BFeMnO₄ (Pnma), transition: Curie | HSE06 fit to orders, Monte Carlo | Curie temperature TC from exchange parameters fitted to HSE06 energies of magnetic configurations 182 K
CaCu₄Si₂ (Cmmm) | r²SCAN (remark: metallic, and in good metals electrons carry most of the heat) | B/G 1.95 | longitudinal sound velocity vL 5.71 km s⁻¹ | transverse sound velocity 3.15 km s⁻¹ | mean sound velocity vm 3.51 km s⁻¹ | Debye temp. 426 K | minimum lattice contribution to the thermal conductivity 1.1 W/mK
Al₂BaTe₄ (Cccm) | r2SCAN+rVV10 | elastic constant C44 11.4 GPa | elastic constant C55 15.1 GPa | elastic constant C66 20.4 GPa
sulvanite-type Cu₃TaTe₄ | r2SCAN with spin–orbit coupling (remark: The undoped crystal's own electrons and holes change the coefficient by 10 μV/K or more up to 10¹⁸ per cm³ at 900 K, and the second set's often at heavier doping and lower temperature too. Those values hang on the gap, and on giving electrons and holes the same relaxation time. r2SCAN usually makes a gap too narrow. HSE06 gives these bands a gap of 1.58 eV) | Seebeck coefficient at zero doping and 600 K with 1/τ(E) ∝ DOS(E) 867 uV/K | Seebeck coefficient at zero doping and 900 K with 1/τ(E) ∝ DOS(E) 561 uV/K
Al₂Hf₆N (Fm3̄m) | r²SCAN | single-axis rms displacement u_rms (Hf, 0 K) 0.032 Å | single-axis rms displacement u_rms (Al, 0 K) 0.052 Å | single-axis rms displacement u_rms (N, 0 K) 0.054 Å
La2GdO3 (P-3m1) | r²SCAN | ΔEf -3.04 eV atom⁻¹
AsTi (P6̄m2), ε_biax = -2% in the (0001) plane | LDA | V/N 16.2 Å³ per atom
Ba₂Co₂LaO₈Ta (P2/m) | r2SCAN+U | conduction-band effective mass 0.47 mₑ
CaCl₄Eu (Cmmm) | r2SCAN+rVV10 | conduction-band effective mass 0.83 mₑ
Ac₂H₈Mg (Imm2) | HSE | calculated band gap 2.89 eV
Ca₂IrO₆Zn (R3) | r²SCAN | ΔEf -1.99 eV atom⁻¹
AuBaTe₃V (P2₁/m) | r2SCAN+rVV10 | μ_0M_s 0.15 T | spin polarization at the Fermi level 83 %
Cu₃LaO₁₂V₄ (C2/m) | r²SCAN | magnetic moment per atom 0.06 μB per atom
Na17Al5O16 (Cm) | r2SCAN shifted to the HSE06 gap | n∞ 1.56 | high-frequency dielectric constant ε∞ 2.43 | refractive index at 589 nm 1.58 | optical anisotropy Δn in the long-wavelength limit 0.016 | birefringence value (Δn) at λ = 589 nm 0.018 | Abbe number Vd 34
CoPt₇ (Fm3̄m) | LDA | magnetic moment per atom 0.39 μB per atom
LiMnInCl4 (P21/m) | HSE | magnitude of the largest Mn magnetic moment within atomic spheres 4.48 μ_B